TlRu(HF2)F4 (P1) | r2SCAN meta-GGA | V_zz at the H nucleus 0.90 ×10²¹ V/m² | H quadrupolar asymmetry parameter η_Q 0.26 | abs(C_Q) for H 0.062 MHz | highest-frequency H NQR line 0.051 MHz